Within r2SCAN, MnZn₄OS₄ (Cm) (600 K) is found to have a median free path (heat carriers) of 56 nm, a median speed (heat carriers) of 2.8 km/s and a median lifetime (heat carriers) of 20 ps.

Within r2SCAN, PbAl2O4 (Ama2) (at 600 K) is found to have a median free path (heat carriers) of 0.89 nm, a median speed (heat carriers) of 2.1 km/s and a median lifetime (heat carriers) of 0.40 ps.